First-principles data

Crystal; Symmetry; Theory; Enthalpy of formation [eV atom⁻¹]
Na3H5Se4O16; P-1; r²SCAN; -1.05